1. GeAsP (space group P21): r²SCAN+rVV10 shear modulus 29.0 GPa, Young's modulus 67.9 GPa, Poisson ratio 0.17, density 4.40 g/cm³, hydrostatic bulk modulus 25.3 GPa, universal anisotropy index 3.2
2. Cs2RbAl3Si3 (space group P63/mcm, #193): DFT (r2SCAN) shear modulus 23 GPa, Young's modulus 56 GPa
3. LaCoTeO6 (space group P312, #149): r²SCAN+U shear modulus 63.0 GPa, Young's modulus 166 GPa, Poisson ratio 0.32, density 6.01 g/cm³, hydrostatic bulk modulus 153 GPa, universal anisotropy index 0.82
4. SrMgRu2Ge2 (space group P4mm, #99): DFT (r2SCAN) shear modulus 38.7 GPa, Young's modulus 97.4 GPa, Poisson ratio 0.26, density 6.24 g/cm³, hydrostatic bulk modulus 62.5 GPa, universal anisotropy index 1.4
5. SrRuIrGe2 (space group I-4m2): DFT (r2SCAN) shear modulus 65.8 GPa, Young's modulus 161 GPa, Poisson ratio 0.23, density 9.14 g/cm³, hydrostatic bulk modulus 93.4 GPa, universal anisotropy index 0.40
6. SrSe3 (space group Pc, #7): r²SCAN+rVV10 shear modulus 14.0 GPa, Young's modulus 36.9 GPa, Poisson ratio 0.32, density 4.77 g/cm³, hydrostatic bulk modulus 34.0 GPa, universal anisotropy index 0.76
7. Na5Nd4Si4O16F (space group I-4, #82): DFT (r2SCAN) shear modulus 42.6 GPa, Young's modulus 112 GPa, Poisson ratio 0.32, density 4.60 g/cm³, hydrostatic bulk modulus 101 GPa, universal anisotropy index 0.15
8. CaLa4Mg (space group P4/mmm, #123): DFT (r2SCAN) shear modulus 14.2 GPa, Young's modulus 35.4 GPa, Poisson ratio 0.25, density 4.63 g/cm³, hydrostatic bulk modulus 23.3 GPa, universal anisotropy index 2.7
9. HfGe (space group Pnma, #62): DFT (r2SCAN) shear modulus 72.5 GPa, Young's modulus 185 GPa, Poisson ratio 0.28, density 11.5 g/cm³, hydrostatic bulk modulus 137 GPa, universal anisotropy index 0.90
10. CaCu3Re4O12 (space group Im-3): r²SCAN+U shear modulus 88 GPa, Young's modulus 234 GPa
11. Ca2Rh2Si (space group C2/c): DFT (r2SCAN) shear modulus 30.4 GPa, Young's modulus 80.9 GPa, Poisson ratio 0.33, density 5.19 g/cm³, hydrostatic bulk modulus 78.5 GPa, universal anisotropy index 0.52
12. ordered MgTe0.5Se0.5 (space group P-4m2, #115): r²SCAN+rVV10 shear modulus 15 GPa, Young's modulus 40 GPa